DFT results

Q: What does r²SCAN give for MoB<sub>3</sub> (space group R-3m)?
A: The unit cell volume (hexagonal axes, Z = 6) is 219.5 Å³ and the volume per atom is 9.144 Å³.

Task: estimate the PBEsol result for Nb<sub>2</sub>IrPt<sub>5</sub> (space group I4/mmm).
Answer: unit cell volume (Z = 2) 244.5 Å³

Q: What does r²SCAN give for Be<sub>6</sub>Ge<sub>2</sub>SiO<sub>12</sub> (space group P-1)?
A: The unit cell volume is 388.9 Å³ and the number of atoms in the cell is 42.

Q: What does PET-OMAD-S (machine-learned potential) give for ordered PtSi<sub>0.5</sub>Ge<sub>0.5</sub> (space group Pmc2<sub>1</sub>)?
A: The unit cell volume (8 atoms) is 124.1 Å³.

Task: estimate the r²SCAN result for CsCo<sub>2</sub>P<sub>2</sub> (space group I4/mmm).
Answer: unit cell volume (Z = 2) 198.1 Å³

Q: What does PBE give for BaZnSbF (space group P4/nmm)?
A: The unit cell volume is 197.6 Å³ and the number of formula units Z is 2.

Task: estimate the r²SCAN result for Fe5GaGe2 (space group I4/mmm).
Answer: unit cell volume 205.8 Å³ and number of formula units Z 2

Task: estimate the r²SCAN result for In<sub>3</sub>Ga<sub>2</sub>ScN<sub>6</sub> (space group Pmm2).
Answer: unit cell volume 167.5 Å³, number of formula units Z 1 and volume per atom 13.95 Å³